Simulation summary

formula, symmetry, theory, remark, result
SnVMoSe6 (tin vanadium molybdenum selenide), P3m1, r2SCAN+rVV10, another spin order may be lower, magnetic moment per formula unit 1.13 μB
ZnCo3MnFe6GeO16, Cm, r2SCAN+U, -, magnetic moment 22.00 μB/formula unit